Computed values

[r²SCAN] Ce₃Zr₉C₈N₄ in Pmm2: unit-cell volume (Z = 1) = 330.0 Å³, volume per atom = 13.75 Å³
[PET-OMat-S (machine-learned potential)] ZnCuCo₄S₈ in F4̄3m: cell volume (56 atoms) = 873.0 Å³
[MACE-MPA-0 (machine-learned potential)] RhPdAu7 in Imm2: cell volume = 311.1 Å³, number of formula units Z = 2
[MACE-MPA-0 (machine-learned potential)] SnGe₃C₆ in I4̄m2: unit-cell volume (20 atoms) = 230.7 Å³
[r²SCAN+rVV10] U₂ScSb₃As₂ in I4/mmm: cell volume (16 atoms) = 395.8 Å³
[r²SCAN] Y₄GeSe₃ in Cmmm: unit cell volume (Z = 2) = 391.7 Å³, volume per atom = 24.48 Å³
[r²SCAN] osmium dinitride in Pnnm: volume of the unit cell (Z = 2) = 54.30 Å³
[r²SCAN] Ti₂Cu in I4/mmm: unit cell volume (6 atoms) = 91.20 Å³
[GGA-PBEsol] La2PdIrIn4 in Amm2: cell volume = 365.0 Å³, number of formula units Z = 2
[r²SCAN] SnGeSi₆ in Pm: unit cell volume = 176.3 Å³, number of formula units Z = 1, volume per atom = 22.03 Å³
[r²SCAN] GdBO3 in P21/c: cell volume V (Z = 4) = 242.6 Å³, volume per atom = 12.13 Å³
[PET-OMAD-S (machine-learned potential)] MgIn₂P₂ in P6₃/mmc: volume of the unit cell (Z = 2) = 224.6 Å³